DFT results

## cubic TiIrCuGa (F-43m)
r²SCAN results
reflectance (450 nm): 46 %
reflectance (550 nm): 51 %
reflectance (633 nm): 57 %
reflectance (650 nm): 58 %

## trigonal ordered Hf0.75Zr0.25Zn2 (P3m1)
r²SCAN results
nearest neighbours (Zn–Zn): 2.52 Å
nearest neighbours (Hf–Zn): 3.00 Å
nearest neighbours (Zr–Zn): 3.01 Å

## monoclinic Ba2MgIn2Bi4 (C2/m)
HSE results
calculated band gap with spin-orbit coupling: 0.00 eV

## rhombohedral Ca2BiBr (R-3m), on the lattice of Ca2BiI
HSE results
calculated band gap: 1.17 eV

## cubic Li6GeI8 (Fm-3m)
r2SCAN+rVV10 results
energy above hull: 1 meV/atom
cohesive energy: 2.85 eV/atom
density: 4.40 g/cm³
formation energy with spin-orbit coupling: -1.138 eV/atom

## orthorhombic Sr3Sb2O (Pbam)
r2SCAN+rVV10 results
energy above hull: 45 meV/atom
cohesive energy: 4.13 eV/atom
density: 5.00 g/cm³
formation energy with spin-orbit coupling: -1.749 eV/atom

## orthorhombic BaSrSnO4 (Cmcm)
GGA-PBEsol results
elastic Debye temperature: 401.4 K

## cubic V4Ni2C (Fd-3m)
r²SCAN results
nearest neighbours (V–C): 2.02 Å
nearest neighbours (V–Ni): 2.35 Å

## monoclinic CsVP2S7 (C2), at 300 K
r²SCAN results
median speed (heat carriers along the worst direction): 0.99 km/s
median lifetime (heat carriers along the worst direction): 3.3 ps

## tetragonal Ag(XeF2)2(PF6) (I4/mcm), holes
r2SCAN + SOC results
highest power factor over relaxation time (300 K): 18 ×10¹⁰ W/(m K² s)
highest power factor over relaxation time (600 K): 29 ×10¹⁰ W/(m K² s)
highest power factor over relaxation time (900 K): 35 ×10¹⁰ W/(m K² s)

## cubic Dy2CdS4 (Fd-3m)
r²SCAN results
volume: 25.3 Å³ per atom

## Li3PaTi2Te6 (C2/m)
r2SCAN+rVV10 results
sizes of spin moments (with spin-orbit coupling, Pa): 0.74 μB
sizes of spin moments (with spin-orbit coupling, Ti): 1.28 μB